DFT results

crystal	symmetry	case	functional	result
EuAlTeO6	P312	-	r2SCAN	NN Al–O separation 1.91 Å; NN Te–O separation 1.92 Å; NN Eu–O separation 2.36 Å
wurtzite OZn	-	Ga incorporated on the Zn sublattice complexed with Si incorporated on the Zn sublattice (Ga(Zn)–Si(Zn))	r2SCAN	binding energy Eb (Ga(Zn)^1+ + Si(Zn)^2+ → (Ga(Zn)–Si(Zn))^3+, isolated defects minus complex) -1.07 eV
YAuGe	P63mc	holes	HSE06+SOC	maximum power factor divided by relaxation time at 300 K 0.99 ×10¹⁰ W/(m K² s); maximum power factor divided by relaxation time at 600 K 4.1 ×10¹⁰ W/(m K² s); maximum power factor divided by relaxation time at 900 K 9.1 ×10¹⁰ W/(m K² s)
O6PuTlV	C2	-	r2SCAN+U	net spin moment 0.22 μB/atom